Calculated properties

compound & symmetry & theory & result \\
\hline
Ni5SbTe2 & I4/mmm, no. 139 & rVV10 & volume of the unit cell (Z = 2) 284.8 Å³ \\
Ag2PdBr2Cl4 & Pnnm, no. 58 & r2SCAN meta-GGA & volume of the unit cell 445.1 Å³; number of formula units Z 2 \\
YCoSn & C2/m, no. 12 & r2SCAN meta-GGA & unit cell volume 249.6 Å³; number of formula units Z 4 \\
Mg2CoCu3 & R-3m, no. 166 & r2SCAN meta-GGA & unit cell volume (hexagonal axes, Z = 3) 245.6 Å³; volume per atom 13.65 Å³ \\